r²SCAN+rVV10 with HSE06 band edges predicts that R-3m RbNdS2(0001) on P63mc InN(0001)A (remark: 4f levels left out) has a valence band lineup (RbNdS₂ measured from InN) of 1.19 eV and a conduction band lineup (RbNdS₂ measured from InN) of 3.58 eV.
r²SCAN+rVV10 with HSE06 band edges predicts that trigonal AlPO₄(0001) on a rhombohedral Al₂O₃(0001) substrate has a valence band lineup (AlPO₄ measured from Al₂O₃) of -0.932 eV and a conduction band lineup (AlPO₄ measured from Al₂O₃) of -1.29 eV.
r²SCAN+rVV10 with HSE06 band edges gives tetragonal CuBS₂(110) on a rhombohedral MoS₂(0001) substrate a valence band lineup (CuBS₂ measured from MoS₂) of -0.36 eV and a conduction band lineup (CuBS₂ measured from MoS₂) of 0.96 eV.
r²SCAN+rVV10 with HSE06 band edges gives monoclinic HfSe₃(001) on a rhombohedral B₆P(10-11) substrate a valence band lineup (HfSe₃ measured from B₆P) of 1.18 eV and a conduction band lineup (HfSe₃ measured from B₆P) of -1.20 eV.
r²SCAN+rVV10 with HSE06 band edges gives tetragonal AgGaTe₂(101) on a trigonal HfS₂(0001) substrate a valence band lineup (AgGaTe₂ measured from HfS₂) of 1.52 eV and a conduction band lineup (AgGaTe₂ measured from HfS₂) of 0.73 eV.
r²SCAN+rVV10 with HSE06 band edges gives tetragonal TlAlF₄(001) on a cubic SrO(100) substrate a valence band lineup (TlAlF₄ measured from SrO) of -1.64 eV and a conduction band lineup (TlAlF₄ measured from SrO) of -1.15 eV.
r²SCAN+rVV10 with HSE06 band edges predicts that tetragonal BiOF(001) on a cubic NaI(110) substrate has a valence band lineup (BiOF measured from NaI) of -1.54 eV.
HSE predicts that tetragonal InGaP₂(100) [zincblende (110)] on a tetragonal AlInP₂(112) [zincblende (110)] substrate, lattice match 4 (remark: not checked against measurements) has a valence band lineup (InGaP₂ measured from AlInP₂) of 0.26 eV and a conduction band lineup (InGaP₂ measured from AlInP₂) of -0.13 eV.
r²SCAN+rVV10 with dielectric-dependent hybrid r²SCAN band edges predicts that cubic InAs(100) on a cubic AlSb(100) substrate, lattice match 2 has a valence band lineup (InAs measured from AlSb) of -0.12 eV. Experimentally, the interface of InAs with AlSb has a valence band offset of 0.11 eV (AlSb's edge is the higher, 300 K).
r²SCAN+rVV10 with HSE06 band edges gives tetragonal SrTiN₂(001) on a rhombohedral CaSnF₆(11-20) substrate a valence band lineup (SrTiN₂ measured from CaSnF₆) of 6.29 eV and a conduction band lineup (SrTiN₂ measured from CaSnF₆) of 0.232 eV.
r²SCAN+rVV10 with HSE06 band edges gives F-43m CdS(110) on Fm-3m SnF3(100) a valence band lineup (CdS measured from SnF₃) of 1.14 eV and a conduction band lineup (CdS measured from SnF₃) of -0.72 eV.
r²SCAN+rVV10 with HSE06 band edges gives P4/nmm LaOCl(001) on Fm-3m BaS(100) a valence band lineup (LaOCl measured from BaS) of -2.95 eV and a conduction band lineup (LaOCl measured from BaS) of -0.41 eV.